Computed values

Task: estimate the r2SCAN meta-GGA result for LaAs2 in I41/amd.
Answer: R(450 nm) 46 %, R(550 nm) 47 %, R(633 nm) 51 % and R(650 nm) 52 %

Task: estimate the r2SCAN+rVV10 with HSE06 band edges result for Li2AgSb (110) grown on BP (110).
Answer: valence band offset of Li2AgSb with respect to BP 1.10 eV and conduction band offset of Li2AgSb with respect to BP -0.18 eV